DFT results

According to r2SCAN, Bi3InO7 in C2221, #20 has an indium electric field gradient (V_zz) of 7.70 ×10²¹ V/m², a quadrupole asymmetry parameter for indium of 0.63, an In quadrupolar coupling constant C_Q (absolute value) of 144 MHz and a maximum indium nuclear quadrupole resonance (NQR) frequency of 23.2 MHz. According to r²SCAN+rVV10, Rb3Tl3BaI8 in R-3m, #166 has a rubidium electric field gradient (V_zz) of -1.08 ×10²¹ V/m², a quadrupole asymmetry parameter for rubidium of 0.17, a Rb quadrupolar coupling constant C_Q (absolute value) of 3.48 MHz, a maximum rubidium nuclear quadrupole resonance (NQR) frequency of 1.75 MHz, a thallium electric field gradient (V_zz) of -0.93 ×10²¹ V/m² and a quadrupole asymmetry parameter for thallium of 0.82. At the r2SCAN level, SrPdZn2 in R-3m shows a strontium electric field gradient (V_zz) of -3.91 ×10²¹ V/m², a quadrupole asymmetry parameter for strontium of 0.00, a Sr quadrupolar coupling constant C_Q (absolute value) of 28.8 MHz, a maximum strontium nuclear quadrupole resonance (NQR) frequency of 4.80 MHz, a palladium electric field gradient (V_zz) of 5.51 ×10²¹ V/m² and a quadrupole asymmetry parameter for palladium of 0.00. At the r2SCAN level, VPdPtAu in P4mm, #99 shows a vanadium electric field gradient (V_zz) of 3.59 ×10²¹ V/m², a V quadrupolar coupling constant C_Q (absolute value) of 4.52 MHz, a maximum vanadium nuclear quadrupole resonance (NQR) frequency of 0.964 MHz, a palladium electric field gradient (V_zz) of 2.47 ×10²¹ V/m² and a quadrupole asymmetry parameter for palladium of 0.48.